PET-OMat-S (machine-learned potential) gives HfSnS4 [P-4m2] a cell volume (6 atoms) of 131.5 Å³.

r2SCAN meta-GGA predicts that ScTaGe [I4/mmm] has a unit cell volume (Z = 4) of 226.9 Å³.

r2SCAN meta-GGA gives LaRh₆SiAs₃ [P6̄m2] a unit cell volume (11 atoms) of 171.3 Å³.

PET-OMat-S (machine-learned potential) predicts that Al₄Nb₃C₆ [R3̄m] has a unit-cell volume (hexagonal axes) of 447.1 Å³ and a number of formula units Z of 3.